Simulation summary

* SnB₂Se₄ (space group I422, #97): r2SCAN cell volume V 302.8 Å³, number of formula units Z 2
* BiGeTe (space group P4/nmm, #129): r2SCAN cell volume V 177.7 Å³, number of atoms in the cell 6
* KAu2Zn2Ga (space group Cmmm): r2SCAN cell volume V (12 atoms) 243.0 Å³, volume per atom 20.25 Å³
* RhMn₂Ge (space group P4/mmm, #123): HSE06 cell volume V 59.13 Å³, number of formula units Z 1
* V₂GaAlSe₈ (space group C2, #5): PBEsol cell volume V 603.5 Å³, number of formula units Z 2
* cubic calcium metagermanate perovskite: r2SCAN cell volume V 52.01 Å³, number of atoms in the cell 5, volume per atom 10.40 Å³
* AuAg₅Se₄ (space group C2/m, #12): r2SCAN cell volume V 429.0 Å³, number of formula units Z 2
* AlNaSe₂ (space group I4/mcm, #140): r2SCAN cell volume V (16 atoms) 370.1 Å³